First-principles data

| compound | symmetry | theory | result |
|---|---|---|---|
| trigonal TaV2C2Si | P3m1, No. 156 | PBEsol | unit cell volume (Z = 2) 133.8 Å³ |
| orthorhombic NbMoAs2 | Imm2, No. 44 | HSE06 | unit cell volume 131.8 Å³; number of formula units Z 2 |
| tetragonal BiNbO4 | I41/a, No. 88 | HSE06 | unit cell volume 320.3 Å³; number of formula units Z 4; volume per atom 13.34 Å³ |
| rhombohedral Cd3ZnSe4 | R3m, No. 160 | Stillinger-Weber (force field) | unit cell volume (hexagonal axes) 631.8 Å³; number of formula units Z 3 |
| orthorhombic Fe4Pt2Au3 | Imm2, No. 44 | EAM (force field) | unit cell volume (Z = 2) 247.4 Å³ |
| Al3B3N3SbP2 | P31m | r2SCAN | unit cell volume (12 atoms) 148.0 Å³ |
| monoclinic TeCl4 | C2/c, No. 15 | r²SCAN0 | unit cell volume 2582 Å³; number of formula units Z 16; volume per atom 32.27 Å³ |
| W2P3 | P-6m2 | PBEsol | unit cell volume (Z = 1) 76.87 Å³; volume per atom 15.37 Å³ |
| monoclinic Lu2Ag2CdS5 | C2/m, No. 12 | r2SCAN | unit cell volume (20 atoms) 413.2 Å³ |
| trigonal Ba3PbZr2O9 | P-3m1, No. 164 | MACE-MPA-0 (machine-learned potential) | unit cell volume (Z = 1) 236.2 Å³ |
| trigonal RbInVCl6 | P-31c, No. 163 | r²SCAN+U+rVV10 | unit cell volume 528.5 Å³; number of atoms in the cell 18 |
| YWN2 | P-1 | r2SCAN | unit cell volume 189.0 Å³; number of atoms in the cell 16 |
| monoclinic GaB3PSb2As | Pm, No. 6 | PBEsol | unit cell volume 136.3 Å³; number of atoms in the cell 8; volume per atom 17.03 Å³ |
| RuIrGeSi | Cmmm | r2SCAN | unit cell volume 216.2 Å³; number of atoms in the cell 16 |
| hexagonal SiN2O7 | P63/m, No. 176 | MACE-MPA-0 (machine-learned potential) | unit cell volume 203.8 Å³; number of atoms in the cell 20 |
| tetragonal Li2HgSnTe4 | I-42m, No. 121 | r2SCAN | unit cell volume (Z = 2) 528.0 Å³ |
| rhombohedral NaTaO3 | R-3, No. 148 | PET-MAD-S 1.6 (machine-learned potential) | unit cell volume (hexagonal axes, 30 atoms) 382.7 Å³ |
| monoclinic Ti3GeO8 | P2, No. 3 | MACE-MPA-0 (machine-learned potential) | unit cell volume 123.4 Å³; number of formula units Z 1 |
| rhombohedral Zr3O | R32, No. 155 | MACE-MPA-0 (machine-learned potential) | unit cell volume (hexagonal axes) 882.8 Å³; number of formula units Z 12; volume per atom 18.39 Å³ |
| Hf4NiCu | P4/mmm | r2SCAN | unit cell volume 108.7 Å³; number of atoms in the cell 6; volume per atom 18.12 Å³ |
| trigonal RhCo | P-3m1, No. 164 | PET-OMat-S (machine-learned potential) | unit cell volume (4 atoms) 50.75 Å³ |
| hexagonal Y2InN | P63/mmc, No. 194 | r2SCAN | unit cell volume 169.8 Å³; number of formula units Z 2; volume per atom 21.23 Å³ |
| wurtzite CdTe | P63mc | LDA | unit cell volume (4 atoms) 134.3 Å³ |
| tetragonal EuMoO4 | I41/a, No. 88 | PBE | unit cell volume (Z = 4) 343.2 Å³ |
| orthorhombic Pb3SnSeTe2S | Fmm2, No. 42 | HSE06 | unit cell volume (Z = 8) 1990 Å³ |
| rhombohedral RbGa7 | R-3m, No. 166 | r2SCAN | unit cell volume (hexagonal axes) 1079 Å³; number of atoms in the cell 48 |
| monoclinic Sn2PbSi | C2, No. 5 | r2SCAN | unit cell volume (16 atoms) 516.8 Å³ |
| tetragonal CaAu2GaAl | I-4m2, No. 119 | MS0 | unit cell volume (Z = 2) 200.1 Å³; volume per atom 20.01 Å³ |
| cubic V3Al2B | P4132, No. 213 | PBE | unit cell volume (24 atoms) 309.6 Å³ |
| hexagonal SrNiO3 | P63cm, No. 185 | r²SCAN+U | unit cell volume 360.9 Å³; number of formula units Z 6 |
| rhombohedral HAlO2 | R3m, No. 160 | AM05 | unit cell volume (hexagonal axes) 93.21 Å³; number of atoms in the cell 12 |
| trigonal HfTaNb2N4 | P3m1, No. 156 | PET-MAD-S 1.6 (machine-learned potential) | unit cell volume 88.72 Å³; number of formula units Z 1 |